Simulation summary

Within r2SCAN+rVV10, Rb4MnS4 [P42/nmc] is found to have an average atomic basin volume of rubidium from Bader analysis of 29.5 Å³, an average atomic basin volume of manganese from Bader analysis of 10.7 Å³ and an average atomic basin volume of sulfur from Bader analysis of 38.1 Å³.
Within r2SCAN shifted to the HSE06 gap, monoclinic KNiTiS₃ (potassium nickel titanium sulfide) [#11] is found to have a RI at 589 nm (vibration direction 28° from a) of 2.54, a real part of the refractive index at 589 nm with the electric field 5° off the b axis of 3.40 and a refractive index at 589 nm at 51° to the c axis of 3.94.